Calculated properties

PET-MAD-S 1.6+D3(BJ) (machine-learned potential) gives Sb2S2Te in C2/m a unit-cell volume (Z = 2) of 267.8 Å³ and a volume per atom of 26.78 Å³. PET-OMat-S+D3(BJ) (machine-learned potential) gives WSeS in Cm a cell volume V of 225.3 Å³ and a number of formula units Z of 4. PBEsol predicts that CaF2-type platinum dialuminide has a unit cell volume (12 atoms) of 205.0 Å³ and a volume per atom of 17.08 Å³. PBE gives L10 CoPd a volume of the unit cell of 26.74 Å³ and a number of atoms in the cell of 2. r2SCAN predicts that MnRuSn in Pnma has a unit cell volume (Z = 4) of 196.7 Å³ and a volume per atom of 16.39 Å³. LDA gives FeRh2Ge in Fm-3m a conventional cell volume of 206.4 Å³ and a number of formula units Z of 4. PET-OMat-S (machine-learned potential) predicts that cubic perovskite KNiF3 in Pm-3m has a unit cell volume (5 atoms) of 67.33 Å³. optB88-vdW predicts that α-hafnium has a unit-cell volume (2 atoms) of 44.79 Å³. rigid-ion Morse (force field) gives Ba3ScAlO6 in Cmcm a volume of the conventional unit cell of 692.0 Å³ and a number of atoms in the cell of 44. PET-MAD-S 1.6 (machine-learned potential) gives MAX-phase Ta2GaC a cell volume (8 atoms) of 113.1 Å³. PET-OMAD-S (machine-learned potential) predicts that cubic gallium nitride has a unit cell volume (8 atoms) of 91.07 Å³ and a volume per atom of 11.38 Å³. PET-OMAD-S (machine-learned potential) predicts that Ba2GeSe4 in Ama2 has a volume of the conventional unit cell of 879.1 Å³ and a number of formula units Z of 4. SevenNet-0 (machine-learned potential) gives HfSnSi2O8 in Fmm2 a unit cell volume (48 atoms) of 1134 Å³ and a volume per atom of 23.62 Å³. SevenNet-l3i5 (machine-learned potential) gives NiFe in Pm-3m a unit cell volume of 22.56 Å³, a number of formula units Z of 1 and a volume per atom of 11.28 Å³. r2SCAN predicts that HfPt in P4/nmm has a cell volume of 75.55 Å³, a number of formula units Z of 2 and a volume per atom of 18.89 Å³. PBEsol predicts that SrMgO4 in P21/c has a volume of the conventional unit cell of 142.8 Å³, a number of atoms in the cell of 12 and a volume per atom of 11.90 Å³. r2SCAN predicts that Ag5ZnP in P4/mmm has a cell volume of 122.4 Å³ and a number of atoms in the cell of 7. PW91 predicts that Li2RhAl in F-43m has a cell volume (Z = 4) of 216.4 Å³ and a volume per atom of 13.53 Å³. EAM (force field) predicts that TiPd2Ag in Pmmn has a volume of the unit cell of 130.3 Å³ and a number of formula units Z of 2. r2SCAN+U gives cobalt pyrophosphate in P21/c a unit cell volume of 236.9 Å³ and a number of formula units Z of 2. PBEsol gives Y2Zr2Rh3 in R-3m a volume of the conventional unit cell (hexagonal axes) of 434.0 Å³ and a number of atoms in the cell of 21. PET-OMat-S (machine-learned potential) predicts that silver indium selenide in Fdd2 has a unit cell volume (32 atoms) of 927.2 Å³ and a volume per atom of 28.98 Å³. LDA gives titanium dioxide(B) in C2/m a unit cell volume (Z = 8) of 277.1 Å³. r2SCAN+rVV10 predicts that MoGa3Al in R-3m has a cell volume (hexagonal axes) of 296.7 Å³ and a number of atoms in the cell of 15.